1. tetragonal lead fluoride iodide in P4/nmm, conduction electrons: HSE06+SOC (PF/τ)_max (300 K) 8.4 ×10¹⁰ W/(m K² s), (PF/τ)_max (600 K) 24 ×10¹⁰ W/(m K² s), (PF/τ)_max (900 K) 38 ×10¹⁰ W/(m K² s)
2. monoclinic Ca<sub>2</sub>AuIn<sub>3</sub> in Cm: r²SCAN E<sub>form</sub> -0.65 eV/atom
3. amorphous Zr61Nb39 oxide: r²SCAN+rVV10 (remark: a learned potential made the glass) harmonic lattice specific heat C<sub>V</sub> at 100 K 0.182 kJ/(kg K), harmonic lattice specific heat C<sub>V</sub> at 150 K 0.286 kJ/(kg K), harmonic lattice specific heat C<sub>V</sub> at 200 K 0.366 kJ/(kg K), harmonic lattice specific heat C<sub>V</sub> at 250 K 0.426 kJ/(kg K), harmonic lattice specific heat C<sub>V</sub> at 300 K 0.469 kJ/(kg K), harmonic lattice specific heat C<sub>V</sub> at 400 K 0.525 kJ/(kg K)
4. orthorhombic Y<sub>3</sub>NiRh<sub>2</sub> in Pnma, (001) slab, nonmagnetic calculation: r²SCAN E<sub>vac</sub> − E<sub>F</sub> 3.12 eV
5. monoclinic PdAu<sub>2</sub>Sn<sub>4</sub> in C2/m: r²SCAN mean Bader basin volume V<sub>Bader</sub> of Pd 19.7 Å^3, mean Bader basin volume V<sub>Bader</sub> of Au 25.0 Å^3, mean Bader basin volume V<sub>Bader</sub> of Sn 22.9 Å^3
6. monoclinic Y<sub>5</sub>ScN<sub>6</sub> in C2/m, missing scandium atom, at the defect's most favorable μ limit: r²SCAN with HSE06 band edges defect formation enthalpy with the Fermi energy at midgap 5.44 eV
7. orthorhombic NdSm<sub>2</sub>Tb<sub>5</sub> in Pbam: r²SCAN plasma frequency ω<sub>p</sub> 3.82 eV, √⟨v_F²⟩ 3.82 ×10⁵ m/s, ρλ 13.5 ×10⁻¹⁶ Ω m², lowest plasma frequency ω<sub>p</sub> 3.55 eV, maximum plasma energy ħω_p 4.27 eV, ρλ product along the best axis 10.5 ×10⁻¹⁶ Ω m²
8. Pd3Si in Pnma: r²SCAN mean atomic volume 14.5 Å^3/atom
9. triclinic Rb<sub>3</sub>As<sub>4</sub>OBr<sub>2</sub>Cl<sub>4</sub>F<sub>7</sub> in P1: G0W0@r²SCAN, before the exciton calculated fundamental gap from G0W0 without electron–hole interaction 7.04 eV
10. trigonal ZnPt<sub>2</sub>Se<sub>3</sub> in P-3m1: r²SCAN unscreened Drude plasma energy 1.67 eV, smallest principal value of unscreened ħω_p 1.24 eV, ħω of the lowest plasmon 20.28 eV, solar absorptivity of the opaque material 50 %, light transmittance τ<sub>v</sub> of a 10 nm layer 23 %, hyperbolic bandwidth 0.00 eV
11. monoclinic LiYI<sub>4</sub> in C2/m: LDA (remark: doubtful) CBM effective mass 1.07 m_0
12. Sr2PbSe3 in Immm: r²SCAN+rVV10 shortest Pb–Se distance 3.10 Å, shortest Sr–Se distance 3.10 Å
13. alpha-Zr2O(PO4)2 in C2/m, at 600 K: r²SCAN median phonon group velocity (heat-carrying modes, κ<sub>max</sub> direction) 2.9 km/s, median phonon lifetime (heat-carrying modes, κ<sub>max</sub> direction) 1.1 ps
14. trigonal dysprosium sesquioxide in P-3m1, missing oxygen atom, Wyckoff site 1a, (x, y, z) = (0, 0, 0), atomic chemical potentials minimizing the defect formation energy: r²SCAN with HSE06 band edges (remark: further charges may be stable) defect formation enthalpy with the Fermi energy at midgap -2.32 eV
15. La2MgZnTe5 in Cmc21: r²SCAN+rVV10 shifted to the HSE06 gap calculated absorption onset energy minus bandgap 0.23 eV, E<sub>onset</sub> (direct absorption, α = 10/μm) 2.48 eV, direct-transition absorption coefficient α(589 nm) 5.5 per μm, limiting efficiency of a 0.5-micrometre-thick solar cell based on the direct absorption spectrum 24.4 %
16. triclinic Sn<sub>2</sub>MoF<sub>8</sub> in P-1: r²SCAN+U+rVV10 shifted to the HSE06 gap calculated absorption onset energy minus bandgap 0.20 eV, E<sub>onset</sub> (direct absorption, α = 10/μm) 4.66 eV, direct-transition absorption coefficient α(589 nm) 0.00 per μm, limiting efficiency of a 0.5-micrometre-thick solar cell based on the direct absorption spectrum 9.8 %
17. Rb2U3PuO12 in R-3m: HSE06 calculated lowest direct bandgap 3.30 eV
18. orthorhombic K<sub>2</sub>TeOF<sub>4</sub> in Cmcm: r²SCAN (remark: has imaginary modes; without LO-TO splitting) top zone-centre optical mode 857 1/cm
19. α-tin(II) oxide, fluorine-on-oxygen substitution neighboring a nitrogen-on-oxygen substitution: HSE06 pairing energy (positive = bound) for (F<sub>O</sub>-N<sub>O</sub>)<sup>0</sup> formed from F<sub>O</sub><sup>+</sup> + N<sub>O</sub><sup>-</sup> 0.28 eV
20. triclinic ordered K<sub>1.25</sub>Na<sub>0.75</sub>MoO<sub>4</sub> in P1, hydrogen interstitial defect, at the defect's most favorable μ limit: r²SCAN with HSE06 band edges energy of formation for net charge +1 with the electron chemical potential at the VBM -2.32 eV, energy of formation for net charge 0 with the electron chemical potential at the VBM 2.15 eV, energy of formation for net charge -1 with the electron chemical potential at the VBM 6.40 eV
21. NiAs-type beryllium telluride, (11-20) slab: r²SCAN+rVV10 E<sub>vac</sub> − E<sub>F</sub> 5.75 eV
22. tetragonal MnNi<sub>6</sub>Al in P4/mmm: r²SCAN reflectance at 450 nm 59 %, reflectance at 550 nm 66 %, reflectance at 633 nm 62 %, reflectance at 650 nm 60 %
23. orthorhombic AuInSnS<sub>3</sub> in Cmcm: r²SCAN+SOC (remark: The undoped crystal's own electrons and holes change the coefficient by 10 μV/K or more up to 10¹⁸ per cm³ at 900 K, and the second set's often at heavier doping and lower temperature too. Those values hang on the gap, and on giving electrons and holes the same relaxation time. r2SCAN usually makes a gap too narrow. HSE06 gives these bands a gap of 1.26 eV) n<sub>i</sub>(600 K) 1.3e+16 cm⁻³, n<sub>i</sub>(900 K) 5e+17 cm⁻³
24. a-Si<sub>0.58</sub>Al<sub>0.33</sub>Sr<sub>0.09</sub>O<sub>1.75</sub>: r²SCAN+rVV10 (remark: a learned potential made the glass) harmonic lattice specific heat C<sub>V</sub> at 500 K 0.905 kJ/(kg K), harmonic lattice specific heat C<sub>V</sub> at 600 K 0.960 kJ/(kg K)
25. Sc4Se3S in Cmmm: r²SCAN degree of cancellation of the positive thermal expansivity contribution by negative-γ phonon modes at T = 300 K (r2SCAN meta-GGA) 0.00 %, orientationally averaged coefficient of linear thermal expansion α<sub>L</sub> at 300 K from fully quasiharmonic r²SCAN calculations 13.1 ppm/K, abs(mean α<sub>L</sub> − 21 × 10⁻⁶/K) at 300 K (r²SCAN) 8.7 ppm/K
26. tetragonal HgCdTe<sub>2</sub> (001) [zincblende (100)] on top of cubic BAs (100): r²SCAN+rVV10 work of separation (WoS) 1.29 J/m², minimum distance across the interface d<sub>min</sub> 2.26 Å, interface dipole barrier -0.79 eV
27. orthorhombic SrAg<sub>2</sub>Au<sub>3</sub> in Cmcm: r²SCAN electronic DOS at the Fermi energy 0.33 per eV per atom
28. HfO2 in Pca21, vacancy of O next to a vacancy of O: HSE06 pairing energy (positive = bound) for Fermi level at the host's own trapped hole's level -0.15 eV, pairing energy (positive = bound) for Fermi energy at mid-gap -0.15 eV, pairing energy (positive = bound) for neutral pair from neutral constituents 0.07 eV
29. cubic Ni<sub>4</sub>GaGe<sub>3</sub> in Im-3m: PBEsol N(E) within ~0.2 eV of E<sub>F</sub> 0.419 states/eV per atom, G<sub>VRH</sub> 24.79 GPa, isotropic Young's modulus in the Voigt–Reuss–Hill (VRH) scheme 70.65 GPa, elastic stiffness c11 185.1 GPa, elastic stiffness c12 142.6 GPa, elastic stiffness c44 27.50 GPa
30. tetragonal In<sub>2</sub>Te<sub>2</sub>S in I4<sub>1</sub>md: r²SCAN+rVV10 mean atomic volume 39.8 Å^3/atom
31. orthorhombic mercury amide chloride in Pmma, hole-type charge carriers: r²SCAN+SOC thermopower at 900 K for a doping level of 1e+18 cm⁻³ 750 uV/K, thermopower at 900 K for a doping level of 1e+19 cm⁻³ 552 uV/K, thermopower at 900 K for a doping level of 1e+20 cm⁻³ 356 uV/K, thermopower at 900 K for a doping level of 1e+21 cm⁻³ 171 uV/K
32. 2H-MoS2 in P63/mmc, interstitial Al: r²SCAN+rVV10 with HSE06 band edges (remark: further charges may be stable) unpaired electron number in the q = +3 state 0.00, unpaired electron number in the q = +2 state 1, unpaired electron number in the q = +1 state 0.00